First-principles data

At the optB86b-vdW level, CdI2-type MgI2 in P-3m1 shows a cell length a of 4.158 Å and a unit cell dimension c of 6.854 Å. When MgI2 (P-3m1) is measured, a = 4.14 Å (CdI2 type).
At the r2SCAN + SOC level, VMn₂Ir in Fm3̄m shows a magnetization due to electron spin of 0.88 T.
At the r2SCAN+rVV10 level, FeZr₃Ru₂Te₃ in Imm2 shows a crystal density of 8.50 g/cm^3, a signed distance to the hull of all other phases (positive above) of 96 meV per atom and a cohesion energy of 5.56 eV/atom.
According to r2SCAN+rVV10, UTe₂I₂ in C2/m has a mean Bader atomic volume of uranium of 21.6 Å³, a mean Bader atomic volume of tellurium of 40.9 Å³ and a mean Bader atomic volume of iodine of 44.2 Å³.
According to r²SCAN, BaPd₂SnS₄ in C2 has an energy above the hull (EAH) of 105 meV per atom, a cohesion energy of 4.07 eV/atom, a crystal density of 5.39 g/cm^3 and a formation energy E_f calculated with spin–orbit coupling (SOC) of -0.905 eV/atom.
According to r2SCAN+rVV10, C16H10Br12 in P-1 has a CBM effective mass of 3.80 mₑ.
At the r²SCAN level, Ti3V3Sn2 in R32 shows a density of states at the Fermi level with spin-orbit coupling of 0.86 per eV per atom.
According to r²SCAN, Ce₂Fe₁₇C₃ in R3̄m has a mean Bader atomic volume of cerium of 18.2 Å³, a mean Bader atomic volume of iron of 12.5 Å³ and a mean Bader atomic volume of carbon of 10.3 Å³.
At the r²SCAN level, a pair made of a phosphorus substitutional on germanium and oxygen in an interstitial position in zinc blende SiGe (alloy with ordered site occupancy) shows a (+1/−1) thermodynamic transition level above the valence band edge of 0.70 eV.
At the r²SCAN level, ZrTeO₅ in C2/c shows a constant-volume specific heat (Cv, 298 K) of 0.427 J g⁻¹ K⁻¹.
At the HSEsol level, LiNiPO4 in Pnma shows a top Γ-point phonon frequency ν_max with the long-range dipole-dipole (LO-TO) correction of 1208 cm⁻¹.
According to HSE, tetragonal calcium tungstate ([001] axis strained uniaxially by -1.5%) has an average Poisson strain of 0.360 %.
According to r2SCAN shifted to the HSE06 gap, NdMoBO6 in P21/c has a refractive index along the b axis at 589 nm of 2.05, an index of refraction at 589 nm for light polarized 37° from the c-axis of 2.05 and a refractive index for 589 nm light polarised at an angle of 10° to the a-axis of 2.06.
According to r²SCAN, ScMo₂AlC₂ in P6₃/mmc has an atomic volume of 12.7 Å³ per atom.
At the LDA level, palmierite-type strontium orthovanadate (biaxially strained by +3% in the (0001) plane, cell otherwise fixed) shows a CBM effective mass of 1.80 mₑ.
At the RPA@r2SCAN level, Li2SiSSe2 in Imm2 shows a ΔHf of -1.06 eV/atom.
At the HSE level, a pair made of a substitutional oxygen atom and a carbon interstitial in cubic diamond (carbon) shows a pairing energy for O_{C}× + Cᵢ× -> (O_{C}–Cᵢ)× (positive if bound) of 9.61 eV.
According to r²SCAN, Zn₂Si₂AsP₃ in C2 (T/K = 600) has a cubic-to-harmonic force ratio in percent at classical thermal displacements of 22, a four-phonon percentage of the total scattering rate of heat-carrying phonons of 11 and a percentage of κ_lat carried by phonon coherences of 1.
At the r²SCAN level, La₃Al₂Ge₂ in Immm shows a magnetization M of 0.00 μB/atom.
According to MACE-MPA-0 (machine-learned potential), Li₃VSe₄ in Imm2 has an atomic volume of 26.3 Å³ per atom.
According to r2SCAN+rVV10, CsNdS2 in R-3m (at 300 K) has an upper cut-off frequency enclosing 50% of the integrated spectral thermal conductivity κ(ω) of 49 cm⁻¹ and an upper cut-off frequency enclosing 90% of the integrated spectral thermal conductivity κ(ω) of 110 cm⁻¹.
At the r2SCAN with hybrid band edges level, the interface between Sr₀.₈Lu₀.₂O₁.₁ and GaN (remark: a learned potential made the glass; this method failed a lab check: barrier for electrons) shows a conduction band discontinuity (Sr₀.₈Lu₀.₂O₁.₁ minus GaN) of 1.19 eV.
According to r²SCAN, C40 tantalum digermanide (T/K = 600) has a Λ_median of heat-carrying phonons of 21 nm, a median vg (heat carriers) of 2.8 km/s and a median lifetime of heat-carrying phonons of 7.6 ps.
According to r²SCAN, Y₆Pt₂Sn in Immm has an electronic DOS at the Fermi energy of 0.70 per eV per atom.